First-principles data

Q: What does r2SCAN+U give for Ba2 Fe1 O6 Sr1 (space group Fm-3m, #225)?
A: The stiffness matrix element C11 is 216 GPa, the stiffness matrix element C12 is 56.7 GPa and the stiffness matrix element C44 is 28.8 GPa.

Task: estimate the r²SCAN result for AgH3C5O3S (space group P-1).
Answer: stiffness matrix element C24 -11.6 GPa, stiffness matrix element C25 2.1 GPa, stiffness matrix element C26 2.4 GPa, stiffness matrix element C34 -10.4 GPa, stiffness matrix element C35 14.1 GPa and stiffness matrix element C36 2.6 GPa

Task: estimate the r²SCAN result for mullite-type Bi2Ga2Al2O9.
Answer: stiffness matrix element C11 161 GPa, stiffness matrix element C12 77.3 GPa, stiffness matrix element C13 61.4 GPa, stiffness matrix element C22 181 GPa, stiffness matrix element C23 69.6 GPa and stiffness matrix element C33 238 GPa

Task: estimate the r²SCAN result for Ca5LaPd6 (space group Cmmm).
Answer: stiffness matrix element C11 92.2 GPa, stiffness matrix element C12 48.7 GPa, stiffness matrix element C13 42.6 GPa, stiffness matrix element C22 93.2 GPa, stiffness matrix element C23 42.9 GPa and stiffness matrix element C33 99.2 GPa